Calculated properties

Task: estimate the r2SCAN result for barium gallium germanide (Ba2Ga3Ge) (space group Fmmm).
Answer: single-crystal elastic constant C44 31.1 GPa, single-crystal elastic constant C55 44.4 GPa and single-crystal elastic constant C66 31.7 GPa